At the r2SCAN level, tetragonal chalcocite (copper(I) sulfide) shows a highest longitudinal piezoelectric constant e of 0.00 C/m², a largest longitudinal piezoelectric charge coefficient of 0.0 pC/N, a maximum piezoelectric strain constant in shear of 1.7 pC/N, a magnitude of dh of 0.0 pC/N, a longitudinal piezoelectric g constant maximised over direction of 0.0 mV m/N and a maximum thickness-mode electromechanical coupling coefficient k_t² of 0.0 %.
According to r²SCAN+rVV10 and r²SCAN, orthorhombic SnSr3S4 in Pmm2 has a highest longitudinal piezoelectric constant e of 0.78 C/m², a largest longitudinal piezoelectric charge coefficient of 7.8 pC/N, a maximum piezoelectric strain constant in shear of 16.1 pC/N, a magnitude of dh of 3.4 pC/N, a longitudinal piezoelectric g constant maximised over direction of 53.4 mV m/N and a maximum thickness-mode electromechanical coupling coefficient k_t² of 2.3 %.
At the r2SCAN level, SrZn2WN4 in I-42m shows a highest longitudinal piezoelectric constant e of 0.33 C/m², a largest longitudinal piezoelectric charge coefficient of 2.9 pC/N, a maximum piezoelectric strain constant in shear of 7.1 pC/N, a magnitude of dh of 0.0 pC/N, a longitudinal piezoelectric g constant maximised over direction of 21.5 mV m/N and a maximum thickness-mode electromechanical coupling coefficient k_t² of 0.4 %.
According to r²SCAN and PBEsol+U, rhombohedral CrIn3S6 in R3 has a highest longitudinal piezoelectric constant e of 0.29 C/m², a largest longitudinal piezoelectric charge coefficient of 2.6 pC/N, a maximum piezoelectric strain constant in shear of 4.3 pC/N, a magnitude of dh of 1.9 pC/N, a longitudinal piezoelectric g constant maximised over direction of 13.6 mV m/N and a maximum thickness-mode electromechanical coupling coefficient k_t² of 0.3 %.
At the r²SCAN+U and HSE06 level, triclinic MoSc2CaO6 in P1 shows a highest longitudinal piezoelectric constant e of 0.83 C/m², a largest longitudinal piezoelectric charge coefficient of 5.0 pC/N, a maximum piezoelectric strain constant in shear of 8.3 pC/N, a magnitude of dh of 2.4 pC/N, a longitudinal piezoelectric g constant maximised over direction of 38.4 mV m/N and a maximum thickness-mode electromechanical coupling coefficient k_t² of 2.2 %.
At the r2SCAN level, tetragonal CdBeGe2P4 in I-4 shows a highest longitudinal piezoelectric constant e of 0.09 C/m², a largest longitudinal piezoelectric charge coefficient of 0.7 pC/N, a maximum piezoelectric strain constant in shear of 2.0 pC/N, a magnitude of dh of 0.0 pC/N, a longitudinal piezoelectric g constant maximised over direction of 6.6 mV m/N and a maximum thickness-mode electromechanical coupling coefficient k_t² of 0.0 %.
At the r²SCAN+U and HSE06 level, rhombohedral Cr2ScBiO6 in R3 shows a highest longitudinal piezoelectric constant e of 2.04 C/m², a largest longitudinal piezoelectric charge coefficient of 10.6 pC/N, a maximum piezoelectric strain constant in shear of 9.5 pC/N, a magnitude of dh of 8.9 pC/N, a longitudinal piezoelectric g constant maximised over direction of 50.5 mV m/N and a maximum thickness-mode electromechanical coupling coefficient k_t² of 9.4 %.
According to r2SCAN, monoclinic ZnMg2O3 in Cc has a highest longitudinal piezoelectric constant e of 0.91 C/m², a largest longitudinal piezoelectric charge coefficient of 5.7 pC/N, a maximum piezoelectric strain constant in shear of 9.9 pC/N, a magnitude of dh of 0.1 pC/N, a longitudinal piezoelectric g constant maximised over direction of 88.8 mV m/N and a maximum thickness-mode electromechanical coupling coefficient k_t² of 5.7 %.
According to r2SCAN, rhombohedral bismuth magnesium titanate in R3 has a highest longitudinal piezoelectric constant e of 4.88 C/m², a largest longitudinal piezoelectric charge coefficient of 96.3 pC/N, a maximum piezoelectric strain constant in shear of 185 pC/N, a magnitude of dh of 29.5 pC/N, a longitudinal piezoelectric g constant maximised over direction of 112 mV m/N and a maximum thickness-mode electromechanical coupling coefficient k_t² of 36.6 %.
At the r²SCAN+U and HSE06 level, tetragonal CrGaCoO4 in P4122 shows a highest longitudinal piezoelectric constant e of 0.00 C/m², a largest longitudinal piezoelectric charge coefficient of 0.0 pC/N, a maximum piezoelectric strain constant in shear of 0.0 pC/N, a magnitude of dh of 0.0 pC/N, a longitudinal piezoelectric g constant maximised over direction of 0.0 mV m/N and a maximum thickness-mode electromechanical coupling coefficient k_t² of 0.0 %.
According to r2SCAN, tetragonal AlGaZnSe4 in I-4 has a highest longitudinal piezoelectric constant e of 0.09 C/m², a largest longitudinal piezoelectric charge coefficient of 1.2 pC/N, a maximum piezoelectric strain constant in shear of 2.3 pC/N, a magnitude of dh of 0.0 pC/N, a longitudinal piezoelectric g constant maximised over direction of 14.9 mV m/N and a maximum thickness-mode electromechanical coupling coefficient k_t² of 0.1 %.
At the r²SCAN+rVV10 and r²SCAN level, tetragonal BiSr2Ba2SbO in I4mm shows a highest longitudinal piezoelectric constant e of 1.02 C/m², a largest longitudinal piezoelectric charge coefficient of 17.6 pC/N, a maximum piezoelectric strain constant in shear of 16.2 pC/N, a magnitude of dh of 10.2 pC/N, a longitudinal piezoelectric g constant maximised over direction of 62.8 mV m/N and a maximum thickness-mode electromechanical coupling coefficient k_t² of 5.6 %.